{"compound": "La11Y5O24", "space_group": "C2", "system": "holes", "method": "HSE06 + spin-orbit coupling", "Seebeck coefficient (1e+18 cm⁻³ doping, 600 K) [μV K⁻¹]": 699, "Seebeck coefficient (1e+19 cm⁻³ doping, 600 K) [μV K⁻¹]": 501, "Seebeck coefficient (1e+20 cm⁻³ doping, 600 K) [μV K⁻¹]": 307, "Seebeck coefficient (1e+21 cm⁻³ doping, 600 K) [μV K⁻¹]": 134}
{"compound": "OBr2", "space_group": "I41/amd", "method": "HSE06+D3(BJ)", "atomic volume [Å³ per atom]": 25}
{"compound": "W4Mn3", "space_group": "P6/mmm", "method": "DFT-r2SCAN", "D(E_F) with spin-orbit interaction [per eV per atom]": 0.62, "cohesive energy per atom with spin-orbit coupling (SOC) [eV per atom]": 5.58}
{"compound": "Tl3Mn2CrSe6", "space_group": "C2/m", "method": "DFT-r2SCAN", "electric field gradient V_zz at Mn [×10²¹ V/m²]": 0.85, "quadrupole asymmetry parameter for manganese": 0.01, "size of the Mn NMR quadrupolar coupling C_Q [MHz]": 6.77, "highest Mn NQR frequency [MHz]": 2.03, "electric field gradient V_zz at Cr [×10²¹ V/m²]": 0.61, "quadrupole asymmetry parameter for chromium": 0.06}
{"compound": "LaIrSiP", "space_group": "P4/nmm", "method": "TM", "atomic volume [Å³ per atom]": 20}
{"compound": "Ti7Co3", "space_group": "P63mc", "method": "DFT-r2SCAN", "calculated E_gap [eV]": 0.0}
{"compound": "Co5AgCu", "space_group": "I4mm", "method": "DFT-PBEsol", "calculated E_gap [eV]": 0.0}
{"compound": "CaLiAs", "space_group": "P-6m2", "method": "DFT (LDA)", "remark": "without LO-TO splitting", "highest-frequency Γ mode without LO–TO splitting [cm-1]": 475}